r²SCAN run on tetragonal InIr₅Sc₂Si₂ (P4/mbm), Mössbauer hyperfine parameters of 193Ir finished: average isomer shift relative to Ir metal = -0.23 mm/s